DFT results

* BaGa₂Ge₂Sr (P6₃/mmc): DFT (r2SCAN) Ga–Ge nearest-neighbor distance 2.53 Å, Sr–Ge nearest-neighbor distance 3.28 Å, Ba–Ga nearest-neighbor distance 3.38 Å